First-principles data

ThInPo [P4/nmm] | DFT (r2SCAN) | total magnetic moment 0.00 μB per formula unit
K4Ca(CN2)3 [R-3m] | hybrid DFT (HSE06) | total magnetic moment 0.00 μB/formula unit
Mn₂CoNiSb₂ [P-4m2] | DFT (r2SCAN) | total magnetic moment 7.2 μB per formula unit
PrBiTe₂Cl₂ [P4mm] | HSE03 (remark: another spin order may be lower) | magnetic moment per formula unit 2.00 μB
CaMnF₆ [R-3] | TM | total magnetization per formula unit 3.00 μB
WMnNi2 [I4/mmm] | hybrid DFT (HSE06) | magnetic moment 2.44 μB per formula unit
NdBO₃ [P-1] | DFT (r2SCAN) (remark: 4f moments left out) | net magnetisation 0.00 μB per formula unit
Ga₃Te₄ [P-43m] | r2SCAN+rVV10 | net moment per formula unit 0.00 μB
Au₃AsSe₃ [R3c] | r2SCAN+D4 | magnetic moment per formula unit 0.00 μB
Cr₄OS₃Cl₄ [Pmm2] | rev-vdW-DF2 (remark: another spin order may be lower) | total spin moment 12.0 μB per formula unit
LiNiGa₂ [P4/mmm] | r2SCAN+rVV10 | magnetic moment 0.00 μB/formula unit
CsRbRuCl₄Br₂ [I-4m2] | DFT (PBEsol) (remark: another spin order may be lower) | total magnetic moment 2.00 μB/formula unit
Rb₂Cr₂O₇ [C2/c] | r2SCAN+rVV10 | net moment per formula unit 0.00 μB
SrGaSi [Pmmm] | DFT (r2SCAN) | net moment 0.00 μB/formula unit
CaLaCrMoO₆ [Pc] | hybrid DFT (HSE06) | net moment 1.0 μB/formula unit
Y5BTe2 [Pbam] | r2SCAN+rVV10 | total magnetic moment per formula unit 0.94 μB
AgZn₂AlSe₄ [I-4] | r2SCAN+rVV10 | net moment 0.00 μB/formula unit
CoNi₃Cu₈ [P-3m1] | OFR2 (remark: another spin order may be lower) | total spin moment 2.76 μB per formula unit
FeB-type YNi [Pnma] | DFT (r2SCAN) | magnetic moment 0.00 μB/formula unit
Sc3Hf2TiC4 [P-3m1] | DFT (LDA) | magnetic moment per formula unit 0.00 μB
Nb₂MoB₂ [P4/mbm] | DFT (PBEsol) | net magnetic moment 0.00 μB per formula unit
CsSc₂F₇ [P4/mmm] | DFT (r2SCAN) | magnetic moment 0.00 μB per formula unit
CoCu2Be2 [P4/mmm] | DFT (r2SCAN) | total spin moment 0.00 μB/formula unit
Sc₅SbTe₄ [I4/m] | DFT (r2SCAN) | total magnetic moment 0.00 μB per formula unit